First-principles data

According to r2SCAN+rVV10, MgHg7Te8 (R3m) has a unit cell volume (hexagonal axes, 48 atoms) of 1660 Å³.
At the DFT-r2SCAN level, Sc2TiNi3 (Immm, No. 71) shows a volume of the unit cell (Z = 2) of 182.5 Å³.
At the DFT-r2SCAN level, FrSbF6 (R-3, No. 148) shows a unit cell volume (hexagonal axes) of 456.5 Å³, a number of atoms in the cell of 24 and a volume per atom of 19.02 Å³.
According to DFT-r2SCAN, Mg4InTe30O65 (R-3, No. 148) has a cell volume (hexagonal axes, Z = 6) of 8730 Å³.
At the DFT-r2SCAN level, BaSr2Be6As6 (P-31m, No. 162) shows a cell volume V of 295.5 Å³, a number of formula units Z of 1 and a volume per atom of 19.70 Å³.
According to optB86b-vdW, WMo2STe3Se2 (Cm, No. 8) has a cell volume V of 414.1 Å³ and a number of atoms in the cell of 18.
According to DFT-PBEsol, TaNb2Sn3Se6 (P-62m, No. 189) has a unit cell volume of 274.5 Å³ and a number of atoms in the cell of 12.
According to r2SCAN+rVV10, MgNi2Cu3 (P6/mmm) has a conventional cell volume (6 atoms) of 77.15 Å³.